Computed values

## In$_2$SnSe [#122]
r2SCAN+rVV10 results
imaginary part of the interband dielectric function at 3 eV: 12
imaginary part of the interband dielectric function at 5 eV: 9.7